{"compound": "KHgBr2Cl", "space_group": "P21/m", "method": "r2SCAN+rVV10 shifted to the HSE06 gap", "n(0)": 1.87, "ε∞": 3.49, "RI at 589 nm": 1.92, "Δn (long-wavelength limit)": 0.158, "birefringence Δn at 589 nm": 0.175, "V-number": 20}
{"compound": "Ag₃Gd₂CsSe₅", "space_group": "Cmcm, #63", "method": "r2SCAN+rVV10 shifted to the HSE06 gap", "n(0)": 2.64, "ε∞": 6.96, "RI at 589 nm": 2.96, "Δn (long-wavelength limit)": 0.102, "birefringence Δn at 589 nm": 0.146, "lowest photon energy with direct absorption coefficient α_dir ≥ 1 μm⁻¹ [eV]": 2.31}
{"compound": "K4ICl3", "space_group": "Cmmm", "method": "r2SCAN+rVV10 shifted to the HSE06 gap", "n(0)": 1.60, "ε∞": 2.57, "RI at 589 nm": 1.63, "Δn (long-wavelength limit)": 0.003, "birefringence Δn at 589 nm": 0.003, "V-number": 39}
{"compound": "HfGaF₅", "space_group": "C2/c, #15", "method": "r2SCAN shifted to the HSE06 gap", "n(0)": 1.60, "ε∞": 2.57, "RI at 589 nm": 1.63, "Δn (long-wavelength limit)": 0.026, "birefringence Δn at 589 nm": 0.027, "V-number": 32}
{"compound": "VCuCs₂Cl₆", "space_group": "P3̄m1, #164", "method": "r2SCAN+U+rVV10 shifted to the HSE06 gap", "n(0)": 1.88, "ε∞": 3.53, "RI at 589 nm": 1.74, "Δn (long-wavelength limit)": 0.155, "birefringence Δn at 589 nm": 0.563, "lowest photon energy with direct absorption coefficient α_dir ≥ 1 μm⁻¹ [eV]": 1.79}
{"compound": "MoYRa₂O₆", "space_group": "Immm, #71", "method": "r2SCAN+U shifted to the HSE06 gap", "n(0)": 2.27, "ε∞": 5.13, "RI at 589 nm": 2.42, "Δn (long-wavelength limit)": 0.048, "birefringence Δn at 589 nm": 0.696, "lowest photon energy with direct absorption coefficient α_dir ≥ 1 μm⁻¹ [eV]": 1.59}
{"compound": "TbVO₈Se₂", "space_group": "P2₁/m, #11", "method": "r2SCAN shifted to the HSE06 gap", "n(0)": 2.14, "ε∞": 4.60, "RI at 589 nm": 2.26, "Δn (long-wavelength limit)": 0.270, "birefringence Δn at 589 nm": 0.406, "V-number": 9.2}
{"compound": "AgAs₃S₅", "space_group": "C2/m, #12", "method": "r2SCAN shifted to the HSE06 gap", "n(0)": 3.63, "ε∞": 13.2, "RI at 589 nm": 4.54, "Δn (long-wavelength limit)": 0.477, "birefringence Δn at 589 nm": 1.597, "lowest photon energy with direct absorption coefficient α_dir ≥ 1 μm⁻¹ [eV]": 1.02}
{"compound": "RbSr2SbO5", "space_group": "Immm", "method": "r2SCAN shifted to the HSE06 gap", "n(0)": 1.80, "ε∞": 3.25, "RI at 589 nm": 1.83, "Δn (long-wavelength limit)": 0.042, "birefringence Δn at 589 nm": 0.043, "V-number": 42}
{"compound": "CaWO4", "space_group": "P2/c", "method": "r2SCAN shifted to the HSE06 gap", "n(0)": 2.04, "ε∞": 4.15, "RI at 589 nm": 2.08, "Δn (long-wavelength limit)": 0.105, "birefringence Δn at 589 nm": 0.114, "V-number": 32, "experiment": "CaWO4 (scheelite, I41/a): refractive index = 1.918 (at 589 nm), electronic permittivity = 3.75 (along c), size of the birefringence = 0.017 (single crystal, natural gem mineral)"}
{"compound": "vanadyl difluoride (VOF₂)", "space_group": "C2, #5", "method": "r2SCAN+U shifted to the HSE06 gap", "n(0)": 1.83, "ε∞": 3.35, "RI at 589 nm": 1.88, "Δn (long-wavelength limit)": 0.289, "birefringence Δn at 589 nm": 0.331, "V-number": 20}
{"compound": "UMgNa₂S₄", "space_group": "P2/m, #10", "method": "r2SCAN shifted to the HSE06 gap", "n(0)": 2.18, "ε∞": 4.74, "RI at 589 nm": 2.30, "Δn (long-wavelength limit)": 0.213, "birefringence Δn at 589 nm": 0.339, "lowest photon energy with direct absorption coefficient α_dir ≥ 1 μm⁻¹ [eV]": 2.71}